DFT results

Task: estimate the r²SCAN result for Mg4NbRh5 [P4/mmm, #123].
Answer: worst-axis ρ0λ 22.6 ×10⁻¹⁶ Ω m²

Task: estimate the vdW-DF-cx result for MgMn2O3 [Immm] (remark: not the ground state; doubtful: it includes the strain energy of another functional's geometry).
Answer: ΔHf -1.81 eV/atom